trigonal lutetium sesquiselenide (P-3m1, trigonal) was studied in optB86b-vdW (remark: doubtful: it includes the strain energy of another functional's geometry), where its energy relative to the R-3c structure equals 39.69 meV/atom.
CO2 (Cmce) was studied in MACE-MPA-0 (machine-learned potential) (remark: doubtful: it includes the strain energy of another functional's geometry), where its energy relative to the R-3c structure equals 2.77 meV/atom.